Calculated properties

crystal	symmetry	functional	remark	result
MnNi	P4/mmm	r2SCAN+D4	-	cell volume V (2 atoms) 24.72 Å³
Al$_3$GaInN$_7$Y$_2$	Cm, monoclinic	r2SCAN	-	unit-cell volume 368.9 Å³; number of formula units Z 2; volume per atom 13.17 Å³
AsGeP	C2, monoclinic	r2SCAN+rVV10	-	volume of the conventional unit cell 304.8 Å³; number of formula units Z 4; volume per atom 25.40 Å³
Os$_2$SSb$_2$Te	P$\bar{1}$, triclinic	r2SCAN	-	volume of the conventional unit cell (12 atoms) 248.1 Å³; volume per atom 20.67 Å³
Co$_8$HgNb$_8$O$_{48}$Sr$_{15}$	I$\bar{4}$, tetragonal	r2SCAN+U	-	volume of the unit cell (Z = 2) 1872 Å³
GaSeTeTl	Fmmm, orthorhombic	PET-OMAD-S (machine-learned potential)	-	volume of the conventional unit cell (32 atoms) 883.0 Å³; volume per atom 27.59 Å³
CuInLa$_2$Se$_5$	Pnma, orthorhombic	r2SCAN	-	volume of the unit cell (Z = 4) 883.4 Å³; volume per atom 24.54 Å³
LiPtSiY	F$\bar{4}$3m, cubic	MS2	-	unit cell volume 263.9 Å³; number of formula units Z 4
Bi$_2$Hg$_3$	P$\bar{3}$m1, trigonal	PBE	-	unit cell volume 152.3 Å³; number of atoms in the cell 5
Br$_5$HNa$_2$Sn	Cmc2$_1$, orthorhombic	r2SCAN+rVV10	-	volume of the unit cell 967.3 Å³; number of formula units Z 4
Cl$_2$CuF$_2$Lu	P4mm, tetragonal	r2SCAN+rVV10	-	unit cell volume 100.2 Å³; number of formula units Z 1
molybdenum monoarsenide	P$\bar{6}$m2, hexagonal	MS0	-	unit-cell volume 31.67 Å³; number of formula units Z 1
NbO$_3$Pb	Pm$\bar{3}$m, cubic	LDA	-	unit cell volume 64.89 Å³; number of formula units Z 1
Mn$_3$P$_4$	C2/m, monoclinic	r2SCAN	-	unit cell volume (14 atoms) 190.5 Å³
GaMoO$_6$Y	P2$_1$, monoclinic	r2SCAN	-	volume of the unit cell 240.7 Å³; number of formula units Z 2; volume per atom 13.37 Å³
As$_2$Ba$_2$Mn$_2$O	P6$_3$/mmc, hexagonal	PBEsol	not the ground state	unit-cell volume 322.7 Å³; number of atoms in the cell 14
RbTbSe2	R-3m	AM05	-	cell volume (hexagonal axes) 363.8 Å³; number of formula units Z 3
hexagonal close-packed niobium	-	TPSS	-	unit-cell volume (2 atoms) 36.74 Å³; volume per atom 18.37 Å³
Sc3GaN4	C2/c	PET-OMat-S (machine-learned potential)	-	unit cell volume (32 atoms) 357.0 Å³
cesium azide	P4/mmm, tetragonal	r2SCAN	-	unit cell volume 91.19 Å³; number of formula units Z 1
Ag$_2$AlGa$_3$	C2/m, monoclinic	r2SCAN	-	unit-cell volume 430.8 Å³; number of atoms in the cell 24
CsLuS2	P63/mmc	r2SCAN+D3(BJ)-ATM	-	unit cell volume (Z = 2) 219.1 Å³; volume per atom 27.39 Å³
diyttrium carbide electride	-	r2SCAN	-	cell volume V (hexagonal axes) 208.5 Å³; number of atoms in the cell 9
Sr5Tl3	I4/mcm	PBEsol	-	volume of the unit cell 1209 Å³; number of atoms in the cell 32; volume per atom 37.78 Å³
Y4SbTe3	I4/mmm	r2SCAN+rVV10	-	unit cell volume 465.3 Å³; number of formula units Z 2
CdHgTe$_2$	R3m, rhombohedral	PBEsol	-	cell volume (hexagonal axes, 24 atoms) 824.0 Å³
CdSc$_2$Zn	P4/mmm, tetragonal	HSE06	-	unit cell volume 81.70 Å³; number of formula units Z 1
MgNiO$_{10}$SnTi$_3$	P$\bar{1}$, triclinic	HSE06	-	unit-cell volume (32 atoms) 344.0 Å³
RaTi2OTe2	P4/mmm	r2SCAN	-	volume of the unit cell (Z = 1) 145.4 Å³; volume per atom 24.24 Å³
BiCu3Te4	P-43m	r2SCAN	-	conventional cell volume (Z = 1) 229.2 Å³
Ge$_6$Hf$_4$Os$_7$	Im$\bar{3}$m, cubic	r2SCAN	-	cell volume 538.6 Å³; number of formula units Z 2
Ge$_7$KLa$_{14}$NaTe$_8$	R3m, rhombohedral	r2SCAN	-	unit-cell volume (hexagonal axes, Z = 3) 3108 Å³